| formula | space group | theory | result |
|---|---|---|---|
| ZnGaPO | Pca2_1, orthorhombic | HSE06 | conventional cell volume (16 atoms) 252.5 Å³; volume per atom 15.78 Å³ |
| Li2Ga2S3Te | C2, monoclinic | LDA | unit cell volume 340.5 Å³; number of formula units Z 2; volume per atom 21.28 Å³ |
| cuprite-type Ag2O | - | SevenNet-l3i5 (machine-learned potential) | unit-cell volume 113.6 Å³; number of formula units Z 2 |
| BaSr2Mg | P4mm | PBEsol | unit cell volume 182.8 Å³; number of atoms in the cell 4 |
| ZrSiS4 | Cmmm | LDA | cell volume V 228.2 Å³; number of atoms in the cell 12; volume per atom 19.02 Å³ |
| IrCuAl | Pmmm, orthorhombic | PBEsol | cell volume V 142.0 Å³; number of formula units Z 3 |
| TaCo2Al5 | I4/mmm, tetragonal | r2SCAN | unit-cell volume 215.4 Å³; number of formula units Z 2; volume per atom 13.46 Å³ |
| RbRaBr3 | Pnma, orthorhombic | r2SCAN | cell volume V (20 atoms) 810.0 Å³; volume per atom 40.50 Å³ |
| K2BaCl4 | I4/mmm, tetragonal | r2SCAN+rVV10 | volume of the unit cell (Z = 2) 405.3 Å³; volume per atom 28.95 Å³ |
| ZrNbGe2Sb2 | P4mm | BEEF-vdW | conventional cell volume (6 atoms) 122.9 Å³ |
| Hg2Ta2O7 | Fd-3m | r2SCANh | unit cell volume (88 atoms) 1142 Å³; volume per atom 12.98 Å³ |
| PtNi3Al4 | Im-3m, cubic | OFR2 | cell volume (Z = 2) 199.0 Å³ |